First-principles data

Compound	Symmetry	Theory	Result
LaCrC2	Amm2, #38	r2SCAN meta-GGA	cell volume (8 atoms) 118.3 Å³
NaAs4O6At	P6/mmm, #191	r2SCAN+rVV10	cell volume (12 atoms) 216.5 Å³
ZnSnN2	Pmc2_1, #26	r2SCAN+rVV10	cell volume 106.9 Å³; number of atoms in the cell 8
TiGeO4	Cmmm, #65	DFT (PBE)	cell volume (12 atoms) 122.9 Å³; volume per atom 10.24 Å³
BaMg2AgZn	I4mm, #107	DFT-LDA	cell volume 242.8 Å³; number of formula units Z 2
Li7Zn10Al3	R3, #146	r2SCAN meta-GGA	cell volume (hexagonal axes, 60 atoms) 843.0 Å³
Rb2SnCd2Te4	C2/m, #12	r2SCAN+SOC	cell volume (Z = 2) 664.1 Å³; volume per atom 36.89 Å³
Al2Ga2PAs2Sb	P1, #1	GFN1-xTB (tight binding)	cell volume 187.8 Å³; number of formula units Z 1; volume per atom 23.47 Å³
AgCuZn2	Pmm2, #25	BEEF-vdW	cell volume 60.97 Å³; number of formula units Z 1
AlSbO3	R-3, #148	r2SCAN+D4	cell volume (hexagonal axes) 419.1 Å³; number of formula units Z 6; volume per atom 13.97 Å³
InGa3N4	Cm, #8	DFT (PBEsol)	cell volume 197.5 Å³; number of formula units Z 2
ReCoGe2	P2_1, #4	DFT (PBEsol)	cell volume 108.1 Å³; number of formula units Z 2
TiWCu	P4/nmm, #129	PET-OMat-S (machine-learned potential)	cell volume 88.74 Å³; number of formula units Z 2
SrPbTeO6	P312, #149	MACE-MPA-0 (machine-learned potential)	cell volume 144.2 Å³; number of formula units Z 1
CsH	Pm-3m, #221	r2SCAN+rVV10	cell volume 53.30 Å³; number of formula units Z 1
ScNiPdPt	Pmmm	r2SCAN meta-GGA	cell volume 58.80 Å³; number of atoms in the cell 4; volume per atom 14.70 Å³